First-principles data

r²SCAN run on CoP2 (P2_1/c) finished: enthalpy of formation = -0.52 eV per atom
r2SCAN+U run on rock-salt CaO finished: enthalpy of formation = -3.29 eV per atom; vs lab value: formation enthalpy -635.1 kJ/mol (cubic, 298 K)
r2SCAN+rVV10 run on K2Pd2Ge (I4/mmm) finished: enthalpy of formation = -0.15 eV per atom
r²SCAN run on Sc4CoAg3 (P4/mmm) finished: enthalpy of formation = -0.28 eV per atom
r2SCAN+rVV10 run on PdZrF8 (Cm) finished: enthalpy of formation = -2.70 eV per atom
r²SCAN run on CrFeCo4Al2 (R-3m) finished: enthalpy of formation = -0.29 eV per atom
r²SCAN run on SrCuS2O6 (P-1) finished: enthalpy of formation = -1.83 eV per atom
rev-vdW-DF2 run on Bi2Te3-type In2Te3 (R-3m) finished: enthalpy of formation = -0.24 eV per atom; vs lab value: In2Te3 (F-43m): formation enthalpy -45.8 kcal/mol (298 K)
r2SCAN+rVV10 run on CaPdAlSi2 (I-4m2) finished: enthalpy of formation = -0.66 eV per atom
r²SCAN run on NbV5Ir2 (P-4m2) finished: enthalpy of formation = -0.51 eV per atom
r2SCAN+SOC run on ordered La3In0.75Al0.25 (P4/mmm) (remark: doubtful: it includes the strain energy of another functional's geometry) finished: enthalpy of formation = -0.35 eV per atom
GGA-PBEsol run on LaAuO3 (Pm-3m) finished: enthalpy of formation = -1.49 eV per atom
r²SCAN run on Zr3Cu4Si4 (Immm) finished: enthalpy of formation = -0.62 eV per atom
SevenNet-0 (machine-learned potential) run on PtCuNi (P3m1) finished: enthalpy of formation = 0.04 eV per atom
r2SCAN+rVV10 run on Tl2Mn2SbSe6 (C2/m) finished: enthalpy of formation = -0.54 eV per atom
r2SCAN+rVV10 run on W2MoTe4S2 (P3m1) finished: enthalpy of formation = -0.34 eV per atom
r2SCAN+rVV10 run on Cs2HgS2 (C2/m) finished: enthalpy of formation = -1.02 eV per atom
BLYP run on tetragonal FeTe (P4/nmm) (remark: it relaxed far from the starting structure) finished: enthalpy of formation = -0.11 eV per atom
r²SCAN run on Y2Si (P-31m) finished: enthalpy of formation = -0.63 eV per atom
r2SCAN+rVV10 run on RbIn2NpCl6 (R3) finished: enthalpy of formation = -1.81 eV per atom
rev-vdW-DF2 run on Bi2Ge2S5 (P-3m1) finished: enthalpy of formation = -0.34 eV per atom
PET-OMAD-S (machine-learned potential) run on SrZn2AlGe (I4mm) finished: enthalpy of formation = -0.35 eV per atom
r²SCAN run on Ag2MoTe4O12 (C2/c) finished: enthalpy of formation = -1.16 eV per atom
GGA-PBEsol run on Mg5ZnS4TeSe (Pm) finished: enthalpy of formation = -1.16 eV per atom
HSEsol run on BaBi2O4 (C2/m) finished: enthalpy of formation = -1.72 eV per atom
r²SCAN run on Li4SrAs2 (R-3m) finished: enthalpy of formation = -1.00 eV per atom
r²SCAN run on Sc2V2O7 (Fd-3m) finished: enthalpy of formation = -3.13 eV per atom
r2SCAN+rVV10 run on Cs2SnSb (Pmc21) finished: enthalpy of formation = -0.57 eV per atom
r2SCAN+U+rVV10 run on ScVO3 (Pnma) finished: enthalpy of formation = -3.21 eV per atom
SCAN run on CdP4 (P2_1/c) finished: enthalpy of formation = -0.12 eV per atom
r²SCAN run on WTa2Ru5 (Fmm2) finished: enthalpy of formation = -0.14 eV per atom
GGA-PBEsol run on Er3Co2Zn (P4/mmm) finished: enthalpy of formation = -0.20 eV per atom